First-principles data

[r2SCAN] W₂CoIr₅ (Amm2): W 5d electron count per atom (filled states) = 4.9, centre of gravity of the occupied W 5d states with respect to the Fermi energy = -3.96 eV, Co 3d electron count per atom (filled states) = 7.7, centre of gravity of the occupied Co 3d states with respect to the Fermi energy = -2.75 eV, Ir 5d electron count per atom (filled states) = 7.9, centre of gravity of the occupied Ir 5d states with respect to the Fermi energy = -4.14 eV
[r2SCAN] Ti₅Ru₆Zn (Immm): absorption cross section per particle volume (C_abs/V) for a small sphere immersed in water, 400 to 700 nm = 6.8 μm²/μm³, absorption cross section per particle volume (C_abs/V) for a small sphere immersed in water, 700 to 1350 nm = 3.5 μm²/μm³